Compound, Symmetry, Theory, Result
In4AlSbP4, Imm2, BEEF-vdW, unit cell volume 546.0 Å³; number of atoms in the cell 20
ScNbRuRh, "F-43m, No. 216", PBEsol, unit cell volume (Z = 4) 251.6 Å³; volume per atom 15.72 Å³
Ga7As5Sb2, I-4m2, GFN1-xTB (tight binding), unit cell volume (Z = 2) 713.3 Å³; volume per atom 25.48 Å³
Mg4HfN4, "P-1, No. 2", r2SCAN, unit cell volume 221.8 Å³; number of formula units Z 2